Computed values

Calculations on 2H-copper indium oxide with r2SCAN yield an E_hull of 21 meV per atom, a crystal binding energy relative to isolated atoms of 4.32 eV per atom and a D_calc of 6.39 g/cm3.

In experiments on SiS2 (Ibam), the cohesive energy is 4.21 eV per atom (heats of formation). In experiments on SiS2 (orthorhombic, Ibam), the density is 2.02 g/cm³. Calculations on HP2-silicon disulfide (P2_1/c) with r2SCAN yield an E_hull of 18 meV per atom, a crystal binding energy relative to isolated atoms of 4.27 eV per atom and a D_calc of 2.24 g/cm3.

Calculations on La2NiPdO6 (P2_1/c) with r²SCAN+U yield an E_hull of 0.0 meV per atom and a D_calc of 7.27 g/cm3.

With r²SCAN+rVV10, we obtain for Sr3Si2P4 (C2/c) an E_hull of 0.0 meV per atom, a crystal binding energy relative to isolated atoms of 4.34 eV per atom and a D_calc of 3.29 g/cm3.

With r2SCAN, we obtain for LiLa2AsO6 (C2/m) an E_hull of 2 meV per atom, a crystal binding energy relative to isolated atoms of 5.78 eV per atom and a D_calc of 6.63 g/cm3.

In the lab, MgSO4·5H2O (P-1) shows a density of 1.904 g/cm³ (pentahydrite, X-ray). With r²SCAN+rVV10, we obtain for pentahydrite (MgSO4·5H2O) an E_hull of 0.0 meV per atom, a crystal binding energy relative to isolated atoms of 3.97 eV per atom and a D_calc of 2.00 g/cm3.

With r²SCAN+rVV10, we obtain for C5H6OS (P2_12_12_1) an E_hull of 227 meV per atom, a crystal binding energy relative to isolated atoms of 4.62 eV per atom and a D_calc of 1.45 g/cm3.

With r²SCAN+rVV10, we obtain for KNa3Br4 (Cmmm) an E_hull of 19 meV per atom, a crystal binding energy relative to isolated atoms of 3.11 eV per atom and a D_calc of 3.17 g/cm3.